Calculated properties

orthorhombic GeHfO$_{8}$Zr$_{2}$ (C222, No. 21); DFT-PBE; unit cell volume: 327.2 Å³; number of atoms in the cell: 24
colquiriite-type CaCoF$_{6}$Li; DFT (r2SCAN); unit cell volume (18 atoms): 210.1 Å³
tetragonal CuIrPtRu (P4mm, No. 99); PET-OMat-S (machine-learned potential); unit cell volume: 56.10 Å³; number of formula units Z: 1
orthorhombic Be$_{2}$LaPt$_{2}$ (Fddd, No. 70); DFT (r2SCAN); cell volume V: 690.8 Å³; number of formula units Z: 8
tetragonal GeS$_{4}$SbY (I$\bar{4}$m2, No. 119); DFT-PBE; volume of the unit cell (14 atoms): 332.7 Å³
hcp lead; MEAM (force field); volume of the conventional unit cell (2 atoms): 60.68 Å³; volume per atom: 30.34 Å³
tetragonal Au$_{4}$In$_{2}$La (I4/mmm, No. 139); DFT (r2SCAN); unit cell volume: 296.6 Å³; number of atoms in the cell: 14; volume per atom: 21.19 Å³
monoclinic Pb$_{2}$Y (P2$_{1}$/m, No. 11); hybrid DFT (HSE06); volume of the unit cell (Z = 2): 170.2 Å³; volume per atom: 28.37 Å³
cubic AlBaHfLaO$_{6}$ (F$\bar{4}$3m, No. 216); DFT (r2SCAN); cell volume V: 505.2 Å³; number of formula units Z: 4
monoclinic Sb$_{3}$SeTe (P2/m, No. 10); PET-MAD-S 1.6 (machine-learned potential) (remark: doubtful: it relaxed to a cell whose proportions differ from the given one's by over 8%); unit cell volume: 299.8 Å³; number of atoms in the cell: 10
tetragonal Ge$_{3}$LaPt (I4mm, No. 107); rev-vdW-DF2; cell volume V: 210.5 Å³; number of atoms in the cell: 10
orthorhombic FeRu$_{6}$Ta$_{5}$ (Immm, No. 71); DFT (r2SCAN); cell volume V (24 atoms): 368.9 Å³; volume per atom: 15.37 Å³